Task: estimate the DFT-r2SCAN result for Pt5Rh4Ru (P4/mmm, no. 123).
Answer: average interband ε₂ between 800 and 2500 nm 68

Q: What does DFT-r2SCAN give for PtLaP (P63/mmc, no. 194)?
A: The average interband ε₂ between 800 and 2500 nm is 18.

Task: estimate the DFT-r2SCAN result for Ga4RuY (Pmma, no. 51).
Answer: average interband ε₂ between 800 and 2500 nm 23

Task: estimate the DFT-r2SCAN result for BiY4SeS2 (P2/m, no. 10).
Answer: average interband ε₂ between 800 and 2500 nm 20

Task: estimate the DFT-r2SCAN result for CuGaAl4 (I41/amd).
Answer: average interband ε₂ between 800 and 2500 nm 20

Task: estimate the DFT-r2SCAN result for AlGa2Hf (I-4m2, no. 119).
Answer: average interband ε₂ between 800 and 2500 nm 13

Q: What does DFT-r2SCAN give for Be2CaGe2 (P4/nmm, no. 129)?
A: The average interband ε₂ between 800 and 2500 nm is 14.

Q: What does DFT-r2SCAN give for GaNi9Ta2 (P4/mmm, no. 123)?
A: The average interband ε₂ between 800 and 2500 nm is 40.